Task: estimate the r²SCAN+D4 result for LiTe₂Cl₃ (C2/m, #12).
Answer: theoretical band gap 0.8 eV

Task: estimate the DFT-r2SCAN result for Mn₆RhIrN (Pmmm, #47).
Answer: volume 13 Å³/atom

In the lab, CuHgSBr (orthorhombic) shows a density of 6.62 g/cm³ (203 K, calculated from X-ray cell).
Task: estimate the HSE06+D3 result for CuHgSBr (Pmma, #51).
Answer: theoretical lowest direct bandgap 2.13 eV, D_calc 6.70 g/cm³ and E_compound − E_competing phases -4 meV per atom

Q: What does the study of a defect (r²SCAN+rVV10, against HSE06's band edges) give for the Hᵢ defect in CuSe₂Cl (P2₁/c, #14)?
A: The ΔE_f of the defect at midgap under optimal growth conditions for its formation is 1.17 eV.

Task: estimate the DFT-PBE result for Sr₆Ru₂ZnO₁₂ (C2/m, #12) (under biaxial strain of +2.4% in the (001) plane).
Answer: theoretical band gap 0.0 eV

Q: What does DFT-r2SCAN give for YNiAl₂ (Cmcm, #63)?
A: The hyperbolic bandwidth is 0.00 eV, the CIELAB chroma is 4, the lightness L* is 78, the colour coordinate a* is -2, the b* (yellowness/blueness) is 3 and the smallest eigenvalue of the plasma frequency tensor is 3.07 eV.

Task: estimate the r²SCAN+rVV10 result for perovskite BaZrS₃ (Pnma, #62).
Answer: D_calc 4.34 g/cm³, E_compound − E_competing phases -32 meV per atom and crystal binding energy relative to isolated atoms 5.65 eV per atom

Task: estimate the DD-r²SCANH with spin-orbit coupling result for LaCd₂SbO₆ (P4₂/n, #86).
Answer: DD-r2SCANH minimum direct gap minus fundamental gap 0.00 eV

Q: What does DFT-r2SCAN give for LiAgF₃ (P2₁/c, #14)?
A: The total magnetic moment per atom is 0.0 μB/atom.

Task: estimate the DFT-r2SCAN result for Pd5InAs (P4/mmm).
Answer: D_calc 10.60 g/cm³, E_compound − E_competing phases -45 meV per atom, crystal binding energy relative to isolated atoms 4.21 eV per atom and density of states at the Fermi level 0.15 per eV per atom

Q: What does DFT-r2SCAN give for K3AuO (Pm-3m)?
A: The D_calc is 3.85 g/cm³ and the crystal binding energy relative to isolated atoms is 2.59 eV per atom.

Q: What does DFT-PBE give for CuPt-type GaAs₀.₅Sb₀.₅ (remark: doubtful)?
A: The density of electronic states g(E) within roughly 0.2 eV on either side of the Fermi level is 0.018 states/eV per atom.

Task: estimate the PBEsol (on a learned potential's structures, which DFT didn't relax again where its forces were small, with any size correction from that potential's own relaxations) result for Ag₃ICl₂ (Cmcm, #63) (ion: Ag, by: vacancy, directions: 1).
Answer: migration barrier for vacancy-mediated Ag diffusion 0.06 eV

Q: What does r²SCAN+rVV10 give for NbOBr2Cl (C2)?
A: The total magnetic moment per atom is 0.0 μB/atom.

Q: What does r²SCAN+rVV10 give for Ca₂H₃Br (P3̄m1, #164)?
A: The heat of formation is -1.1 eV per atom.

Experiment gives SrSO4 (celestite, Pnma) a density of 3.95 g/cm³ (given as specific gravity).
Q: What does DFT-r2SCAN give for SrSO₄ (P6₂22, #180)?
A: The D_calc is 3.03 g/cm³, the E_compound − E_competing phases is 21 meV per atom and the crystal binding energy relative to isolated atoms is 5.09 eV per atom.

Task: estimate the DFT-HSE06 result for Na₂TlAlS₄ (I4̄, #82).
Answer: theoretical band gap 3.1 eV

In experiments on NiI2 (R-3m), the cohesive energy is 2.48 eV per atom (heats of formation). In experiments on NiI2 (hexagonal, R-3m), the density is 5.83 g/cm³.
Task: estimate the r²SCAN+rVV10 result for NiI₂ (Fd3̄m, #227).
Answer: D_calc 5.99 g/cm³, E_compound − E_competing phases -177 meV per atom and crystal binding energy relative to isolated atoms 2.94 eV per atom

Task: estimate the rigid-ion Morse (force field) result for SnSiO4 (Cmmm).
Answer: volume 10 Å³/atom

Experiment gives unstrained PbTe (NaCl type, Fm-3m) a bulk modulus of 41.1 GPa (single crystal, 298 K, ultrasonic).
Task: estimate the DFT (LDA) result for PbTe (Fm-3m) (on the lattice of BaTe).
Answer: bulk modulus B 14 GPa

Q: What does DFT-r2SCAN give for LuVNi2Sb2 (I-42d)?
A: The total magnetic moment per atom is 0.3 μB/atom.

Task: estimate the PBE+rVV10L result for rocksalt CaTe (-3% (111) biaxial strain, out-of-plane dimension fixed).
Answer: strain energy 17.46 meV per atom and average in-plane stress (σ_xx + σ_yy)/2 (tensile > 0) -3.093 GPa

Q: What does DFT-PBEsol give for Pb4Te3Se (Pm-3m)?
A: The Debye temperature derived from elastic moduli is 188.8 K.

Task: estimate the r²SCAN+rVV10 result for Cs₃HgCl₅ (I4/mcm, #140).
Answer: theoretical band gap 3.1 eV